BaAuZn2Al [Imm2] by r²SCAN → average Bader volume of Ba 26.1 Å3, average Bader volume of Au 31.5 Å3, average Bader volume of Zn 20.0 Å3, average Bader volume of Al 14.7 Å3
triclinic Ca4Nb2O9 [P-1] by HSE → calculated VBM–CBM gap 4.1 eV
orthorhombic B2FeOs2Zr [Cmmm], collinear up-up-down state by GGA-PBEsol (remark: doubtful) → ΔE vs. the FM-start solution 31.10 meV per Fe atom
orthorhombic IrSZr3 [Cmcm] by r²SCAN → spectral width of the hyperbolic regime 0.00 eV, average interband ε₂ between 800 and 2500 nm 38
ZrAgGa2 [P4/mmm] by SevenNet-l3i5 (machine-learned potential) → shear modulus (VRH average) 23.44 GPa, aggregate Young's modulus Y (VRH) 64.88 GPa, elastic stiffness constant C11 110.2 GPa, elastic stiffness constant C12 76.73 GPa, elastic stiffness constant C13 85.13 GPa, elastic stiffness constant C33 131.9 GPa
monoclinic Al5GaO9 [C2/m] by r²SCAN → net magnetization 0.0 μB/atom
Cu2AgAl3 [P4/mmm] by EAM (force field) (remark: doubtful: it relaxed to a cell whose proportions differ from the given one's by over 8%) → lowest Γ-point phonon frequency excluding acoustic modes (imaginary reported as negative) 67.17 cm^-1
hexagonal GePb [P63mc] by r2SCAN+SOC → mean atomic volume 32 Å³ per atom
triclinic HfLi4Lu7NO23Ta4 [P1] by an optimally tuned hybrid with spin-orbit coupling → calculated VBM–CBM gap 5.7 eV
monolayer WSSe (S side down) on Co(0001) by r2SCAN+rVV10 with HSE06 band edges (remark: this method failed a lab check: a barrier's change between two contacts, against spectra) → n-type Schottky barrier 0.576 eV, p-type Schottky barrier 1.354 eV
rhombohedral Ni9Sc2Y [R-3m] by r²SCAN → shear modulus of elasticity 69.1 GPa, Young's modulus 181 GPa, Poisson's ratio 0.31, density 7.38 g cm⁻³, bulk modulus of elasticity 161 GPa, universal anisotropy 0.26
hexagonal Al3Ba2Mg6 [P-62m] by r²SCAN → ΔHf -0.1 eV per atom